Calculated properties

compound  space group  method  result
InNbNi2  #225  r2SCAN  ε″ (interband, 0.5 eV) 33; ε″ (interband, 0.75 eV) 34; ε″ (interband, 1 eV) 28; ε″ (interband, 1.25 eV) 17; ε″ (interband, 1.5 eV) 12; ε″ (interband, 2 eV) 20
NiAs-type VP  -  r2SCAN  ε″ (interband, 3 eV) 12; ε″ (interband, 5 eV) 12
Cu2GdGe2  #139  r2SCAN  ε″ (interband, 0.5 eV) 21; ε″ (interband, 0.75 eV) 24; ε″ (interband, 1 eV) 33; ε″ (interband, 1.25 eV) 29; ε″ (interband, 1.5 eV) 20; ε″ (interband, 2 eV) 17
NiTbGe3  #65  r2SCAN  ε″ (interband, 0.5 eV) 31; ε″ (interband, 0.75 eV) 27; ε″ (interband, 1 eV) 21; ε″ (interband, 1.25 eV) 27; ε″ (interband, 1.5 eV) 24; ε″ (interband, 2 eV) 22
Pt3Li2B  #212  r2SCAN  ε″ (interband, 0.5 eV) 103; ε″ (interband, 0.75 eV) 59; ε″ (interband, 1 eV) 46; ε″ (interband, 1.25 eV) 31; ε″ (interband, 1.5 eV) 29; ε″ (interband, 2 eV) 18
Au2CoSc5  #55  r2SCAN  ε″ (interband, 0.5 eV) 70; ε″ (interband, 0.75 eV) 41; ε″ (interband, 1 eV) 30; ε″ (interband, 1.25 eV) 23; ε″ (interband, 1.5 eV) 21; ε″ (interband, 2 eV) 18
La2Pt6GeB  I4mm  r2SCAN  ε″ (interband, 0.5 eV) 24; ε″ (interband, 0.75 eV) 24; ε″ (interband, 1 eV) 31; ε″ (interband, 1.25 eV) 33; ε″ (interband, 1.5 eV) 33; ε″ (interband, 2 eV) 21
Hf2RhPd5  Pbam  r2SCAN  ε″ (interband, 3 eV) 28; ε″ (interband, 5 eV) 9.0
TcSrPH  #129  r2SCAN  ε″ (interband, 0.5 eV) 8.5; ε″ (interband, 0.75 eV) 10; ε″ (interband, 1 eV) 8.9; ε″ (interband, 1.25 eV) 7.8; ε″ (interband, 1.5 eV) 7.3; ε″ (interband, 2 eV) 7.1
SnZnSc4O  #63  r2SCAN  ε″ (interband, 3 eV) 9.6; ε″ (interband, 5 eV) 6.7
Au3Ca2Sb  #25  r2SCAN  ε″ (interband, 0.5 eV) 18; ε″ (interband, 0.75 eV) 9.3; ε″ (interband, 1 eV) 8.8; ε″ (interband, 1.25 eV) 11; ε″ (interband, 1.5 eV) 12; ε″ (interband, 2 eV) 12
ZrOsGe  P-62m  r2SCAN  ε″ (interband, 0.5 eV) 22; ε″ (interband, 0.75 eV) 35; ε″ (interband, 1 eV) 22; ε″ (interband, 1.25 eV) 21; ε″ (interband, 1.5 eV) 18; ε″ (interband, 2 eV) 18
ZnCu4Ti2  #71  r2SCAN  ε″ (interband, 0.5 eV) 67; ε″ (interband, 0.75 eV) 55; ε″ (interband, 1 eV) 50; ε″ (interband, 1.25 eV) 36; ε″ (interband, 1.5 eV) 31; ε″ (interband, 2 eV) 21
Ca3Pt7Al2  R-3m  r2SCAN  ε″ (interband, 3 eV) 9.7; ε″ (interband, 5 eV) 4.9
Pt3Pd4Mg3P2  #65  r2SCAN  ε″ (interband, 0.5 eV) 53; ε″ (interband, 0.75 eV) 37; ε″ (interband, 1 eV) 37; ε″ (interband, 1.25 eV) 28; ε″ (interband, 1.5 eV) 29; ε″ (interband, 2 eV) 22
Cu3Te2Se  #44  r2SCAN  ε″ (interband, 3 eV) 1.7; ε″ (interband, 5 eV) 8.2